ordered MgS0.5Te0.5 [I-42d], P = 3 GPa by DFT-r2SCAN (remark: without LO-TO splitting) -> highest zone-center phonon frequency 369 cm-1
Ag3RhBa6 [P2_1/c] by DFT-r2SCAN -> calculated band gap 0.00 eV
Au4Zr [I4/mmm] by r2SCAN+D3(BJ)-ATM (remark: doubtful: a reported test of magnetic order or of stability may not show what is said of it) -> volume 18.3 Å³/atom
BiAlxSc1−xO3 (x = 0.25)/AgNbxSb1−xO3 (x = 0.25) interface grown on BiAl0.25Sc0.75O3(001) by a dielectric-dependent hybrid + SOC (remark: this method failed a lab check: barrier for electrons) -> electron barrier from the first layer into the second -1.58 eV